DFT results

[r2SCAN meta-GGA] La3Ni2Zn7 (space group R-3m): closest Ni–Zn contact distance = 2.43 Å, Zn–Zn nearest-neighbor distance = 2.62 Å, closest La–Zn contact distance = 3.10 Å, closest La–Ni contact distance = 3.22 Å
[r²SCAN+rVV10] C₂H₃N (space group Cmc2₁, #36): closest C–H contact distance = 1.09 Å, closest C–N contact distance = 1.16 Å
[r2SCAN meta-GGA] ReTc2N (space group P-6m2): closest Tc–N contact distance = 2.13 Å, closest Re–Tc contact distance = 2.69 Å
[r²SCAN+rVV10] CuSbTe2 (space group Pnma): closest Cu–Te contact distance = 2.54 Å, closest Sb–Te contact distance = 2.82 Å
[r2SCAN meta-GGA] Ag15InAl4 (space group P4/mmm): closest Ag–Al contact distance = 2.86 Å, closest Ag–In contact distance = 2.88 Å
[r2SCAN meta-GGA] YAsS (space group P4/nmm, #129): As–As nearest-neighbor distance = 2.70 Å, closest Y–S contact distance = 2.79 Å
[r²SCAN+rVV10] Rb4PdPtAs2 (space group C2/m): closest Pt–As contact distance = 2.41 Å, closest Pd–As contact distance = 2.46 Å, closest Rb–As contact distance = 3.47 Å
[r2SCAN meta-GGA] NiPt₆Cu (space group P4/mmm, #123): closest Ni–Pt contact distance = 2.72 Å, Pt–Pt nearest-neighbor distance = 2.72 Å, closest Pt–Cu contact distance = 2.73 Å